First-principles data

Calculations on Mn on Nb's site in Sr4Nb2O9 in P63/m with r2SCAN with HSE06 band edges yield an emission width at 300 K (electron capture at charge 0) of 0.66 eV. Calculations on TlTi5Se8 in C2/m with r²SCAN yield a states at the Fermi level per eV per atom of its element (Tl 6s) of 0.006, a states at the Fermi level per eV per atom of its element (Tl 6p) of 0.11, a states at the Fermi level per eV per atom of its element (Ti 3d) of 0.81 and a states at the Fermi level per eV per atom of its element (Se 4p) of 0.059. Calculations on Au2Ga2ScZn2 in R-3m with r²SCAN yield a states at Fermi level with spin-orbit coupling of 0.28 per eV per atom. With r2SCAN+rVV10, we obtain for Br10IrLu6 in P-1 a mean electron effective mass of 3.20 electron masses. Calculations on GeO8Ti3 in C222 with HSE yield a computed least direct gap of 3.97 eV. Calculations on C40H24CuN6O6 in P-1 with r2SCAN+rVV10 yield an elastic constant (C44) of 1.9 GPa, an elastic constant (C55) of 18.1 GPa, an elastic constant (C66) of 3.6 GPa, an elastic constant (C14) of 4.2 GPa, an elastic constant (C15) of 23.6 GPa and an elastic constant (C16) of 10.6 GPa. Calculations on the CdS(0001)–Ti3Ir interface with r2SCAN with HSE06 band edges (remark: this method failed its lab check) yield an electron barrier of -0.78 eV and a hole barrier of 2.95 eV. With r²SCAN, we obtain for Nb2MoCu in P4/mmm a quadrupole coupling size (Mo) of 0.832 MHz, a highest NQR line (Mo) of 0.250 MHz, a field gradient Vzz (Cu) of -0.46 ×10²¹ V/m², a field gradient's asymmetry (Cu) of 0.00, a quadrupole coupling size (Cu) of 2.43 MHz and a highest NQR line (Cu) of 1.22 MHz. With r²SCAN, we obtain for Au2BaSr in Amm2 an electrons per atom (filled shells, Ba 5p) of 6.0, a band centre from the Fermi level (filled shells, Ba 5p) of -14.18 eV, an electrons per atom (filled shells, Au 5d) of 9.8 and a band centre from the Fermi level (filled shells, Au 5d) of -4.66 eV. With HSE, we obtain for magnesium telluride in I4/m a computed band gap of 3.30 eV. Experiment gives MgTe (phase not stated) a band gap of 3.49 eV. Calculations on FeIrRh4 in Pmmm with r²SCAN yield an electrons per atom (filled shells, Fe 3d) of 6.5, a band centre from the Fermi level (filled shells, Fe 3d) of -3.39 eV, an electrons per atom (filled shells, Rh 4d) of 8.2, a band centre from the Fermi level (filled shells, Rh 4d) of -3.03 eV, an electrons per atom (filled shells, Ir 5d) of 7.8 and a band centre from the Fermi level (filled shells, Ir 5d) of -3.64 eV. Calculations on alpha-AuTi with rMS-RPBEl yield a density of states within about 0.4 eV of the Fermi level of 0.557 states/eV per atom.